Computed values

[r2SCAN+rVV10] Cs2SrCaBr6 [Fm-3m]: electron band mass = 0.35 m0
[r2SCAN+rVV10] Sr3InAs3 [Pnma]: electron band mass = 0.31 m0
[r²SCAN] Ba2Ga2Al2Se7S [Cm]: electron band mass = 0.35 m0
[r2SCAN+U] huntite-type TbCr3(BO3)4: electron band mass = 4.10 m0